First-principles data

crystal  space group  method  crystal density [g/cm^3]
Nb5Fe  Cmmm  DFT (r2SCAN)  8.52